Mn2CoRu (Imm2)
functional: r2SCAN meta-GGA
energy above the hull (EAH): 65 meV atom⁻¹
cohesive energy of the solid: 4.48 eV/atom
Fermi-level density of states: 0.44 per eV per atom
γ_band: 4.12 mJ/(mol K²)
ρ: 8.62 g/cm³

Nb3C (Pmmn)
functional: r2SCAN meta-GGA
energy above the hull (EAH): 81 meV atom⁻¹
cohesive energy of the solid: 7.09 eV/atom
Fermi-level density of states: 0.46 per eV per atom
γ_band: 4.40 mJ/(mol K²)
ρ: 7.89 g/cm³

TaPd2Ni (I4/mmm)
functional: PBEsol+DMFT
electronic heat capacity coefficient: 3.996 mJ/(mol K²)

orthorhombic perovskite lanthanum gallium oxide (LaGaO3)
functional: r2SCAN meta-GGA
vibrational entropy at 50 K: 7.0 J/(mol K)
vibrational entropy at 100 K: 27.0 J/(mol K)
vibrational entropy at 200 K: 71.0 J/(mol K)
vibrational entropy at 298 K: 108.0 J/(mol K)
vibrational entropy at 600 K: 185.0 J/(mol K)
vibrational entropy at 1000 K: 246.5 J/(mol K)

Ir2NiPtCu6 (Pm)
functional: PBEsol+DMFT
electronic heat capacity coefficient: 19.02 mJ/(mol K²)

kesterite-type copper zinc tin selenide (Cu2ZnSnSe4)
functional: r²SCAN, harmonic, at constant volume
C_V(298 K) from r2SCAN harmonic phonons: 190.4 J/(mol K)

La3BN3 (P4/mmm)
functional: r2SCAN meta-GGA
energy above the hull (EAH): 106 meV atom⁻¹
cohesive energy of the solid: 5.95 eV/atom
Fermi-level density of states: 0.35 per eV per atom
γ_band: 5.81 mJ/(mol K²)
ρ: 6.75 g/cm³

ZrNbSnS6 (P3m1)
functional: PBEsol+DMFT
electronic heat capacity coefficient: 7.857 mJ/(mol K²)

CdMnPtO6 (P-31c)
functional: r2SCAN meta-GGA
energy above the hull (EAH): 119 meV atom⁻¹
cohesive energy of the solid: 4.10 eV/atom
Fermi-level density of states: 0.32 per eV per atom
γ_band: 6.75 mJ/(mol K²)
ρ: 7.27 g/cm³
E_form (SOC): -1.107 eV/atom

Fe78Nb10B12 glass
functional: r2SCAN meta-GGA
remark: a learned potential made the glass
S_vib at T = 300 K: 3.31 k_B per atom
zero-point vibrational energy: 43.1 meV atom⁻¹

Sn7Ir3O20 (Cmmm)
functional: harmonic phonons (r²SCAN, with PBEsol+U's Born charges)
upper edge divided by lower edge of the lowest-frequency gap in the r2SCAN phonon spectrum (set to 1 without a gap): 1.17
DFT-r2SCAN zero point energy: 71.9 meV atom⁻¹
entropy of lattice vibrations at 298 K at the r2SCAN level: 531 J/(mol K)
C_V(298 K) from r2SCAN harmonic phonons: 552 J/(mol K)

Mn3Co (P-4m2)
functional: PBEsol+DMFT
electronic heat capacity coefficient: 22.992 mJ/(mol K²)

Sr2InN2 (Cmce)
functional: r2SCAN meta-GGA
energy above the hull (EAH): 88 meV atom⁻¹
cohesive energy of the solid: 3.69 eV/atom
Fermi-level density of states: 0.38 per eV per atom
γ_band: 4.50 mJ/(mol K²)
ρ: 5.18 g/cm³

Ba4PdSI2 (P2/m)
functional: r²SCAN+rVV10
energy above the hull (EAH): 29 meV atom⁻¹
cohesive energy of the solid: 3.97 eV/atom
Fermi-level density of states: 0.51 per eV per atom
γ_band: 9.68 mJ/(mol K²)
ρ: 5.06 g/cm³
E_form (SOC): -1.547 eV/atom

Ti40Al35C25 glass
functional: r2SCAN meta-GGA
remark: a learned potential made the glass
S_vib at T = 300 K: 2.54 k_B per atom
zero-point vibrational energy: 59.1 meV atom⁻¹

RhAu5 (Amm2)
functional: r2SCAN meta-GGA
energy above the hull (EAH): 95 meV atom⁻¹
cohesive energy of the solid: 3.66 eV/atom
Fermi-level density of states: 0.46 per eV per atom
γ_band: 6.48 mJ/(mol K²)
ρ: 17.76 g/cm³
E_form (SOC): 0.084 eV/atom